DFT results

Task: estimate the r²SCAN result for Ag2SiS3 in P21/c.
Answer: Fröhlich α for holes 3.2 and electron Fröhlich coupling constant 1.2

Task: estimate the r²SCAN result for YBi(PO4)2 in I-4m2.
Answer: Fröhlich α for holes 3.5 and electron Fröhlich coupling constant 3.5